{"compound": "LaSBr", "space_group": "Pbca", "method": "r²SCAN", "magnetic moment [μB per formula unit]": 0.00}
{"compound": "β-FeSe", "space_group": "P4/nmm", "method": "r²SCAN0", "remark": "in its own antiferromagnetic order", "magnetic moment [μB per formula unit]": 0.00}
{"compound": "LaFe₉In₂", "space_group": "P4/mbm", "method": "GGA-PBE", "remark": "another spin order may be lower", "magnetic moment [μB per formula unit]": 20.57}
{"compound": "Sr2Hf3S8", "space_group": "C2/m", "method": "r²SCAN", "magnetic moment [μB per formula unit]": 0.00}
{"compound": "Hg₂AuSbF₆", "space_group": "R3̄", "method": "r²SCAN", "magnetic moment [μB per formula unit]": 0.00}
{"compound": "delta3-MoN", "method": "r²SCAN", "magnetic moment [μB per formula unit]": 0.00}
{"compound": "GaAsSe", "space_group": "P3̄m1", "method": "r²SCAN+rVV10", "magnetic moment [μB per formula unit]": 0.00}
{"compound": "CdMnPoO₆", "space_group": "P3̄1c", "method": "r²SCAN", "magnetic moment [μB per formula unit]": 0.00}
{"compound": "La₂CoPtN", "space_group": "P4/mmm", "method": "r²SCAN", "magnetic moment [μB per formula unit]": 0.00}
{"compound": "Tl2ZnB2O5", "space_group": "P1", "method": "r²SCAN", "magnetic moment [μB per formula unit]": 0.00}
{"compound": "Co₄Pd₃Pt₂", "space_group": "C2/m", "method": "LDA", "remark": "another spin order may be lower", "magnetic moment [μB per formula unit]": 8.95}
{"compound": "Ti3Au4", "space_group": "I4/mmm", "method": "r²SCAN", "magnetic moment [μB per formula unit]": 0.59}
{"compound": "Mn₂Pd₄InP", "space_group": "R3̄m", "method": "r²SCAN", "remark": "another spin order may be lower", "magnetic moment [μB per formula unit]": 8.97}
{"compound": "AlAsO3", "space_group": "Pnma", "method": "r²SCAN+rVV10", "magnetic moment [μB per formula unit]": 0.00}
{"compound": "Ni₆Al₂O₉", "space_group": "R3̄", "method": "HSE", "magnetic moment [μB per formula unit]": 0.00}
{"compound": "Ti₂TaCN₂", "space_group": "P6₃/mmc", "method": "r²SCAN", "magnetic moment [μB per formula unit]": 0.00}
{"compound": "IrCo", "space_group": "R3̄m", "method": "GGA-PBE", "remark": "not the ground state", "magnetic moment [μB per formula unit]": 1.68}
{"compound": "Pb7HgTi8O24", "space_group": "P4mm", "method": "B3LYP", "magnetic moment [μB per formula unit]": 0.00}
{"compound": "Li₂Ba₂B₁₅", "space_group": "P4/mmm", "method": "r²SCAN", "magnetic moment [μB per formula unit]": 0.00}
{"compound": "BiAuBr₆", "space_group": "P1̄", "method": "r²SCAN+rVV10", "magnetic moment [μB per formula unit]": 0.00}
{"compound": "CsBa₂V₃O₁₀", "space_group": "P4/mmm", "method": "r²SCAN", "magnetic moment [μB per formula unit]": 0.00}
{"compound": "BiSb", "space_group": "R3m", "method": "r²SCAN+rVV10", "magnetic moment [μB per formula unit]": 0.00}
{"compound": "K₂CdPu₃O₁₂", "space_group": "P2/c", "method": "r²SCAN", "magnetic moment [μB per formula unit]": 4.00}
{"compound": "La₃Ni₂Ge₃", "space_group": "Cmcm", "method": "GGA-PBE", "magnetic moment [μB per formula unit]": 0.00}